TiNb5 (space group Cmmm) was studied in DFT (r2SCAN), where its bare Drude plasma energy equals 6.40 eV, its smallest principal Drude plasma energy ħω_p equals 5.62 eV, its ħω of the lowest plasmon equals 10.52 eV, its localized surface plasmon resonance quality factor −ε1/ε2 at 633 nm equals 0.29, its total solar absorptance of an opaque surface equals 31 % and its visible light transmission (VLT) through a 10 nm film equals 25 %. Ga3N2P (space group R32) was studied in rVV10, where its effective mass of electrons equals 0.20 m_0.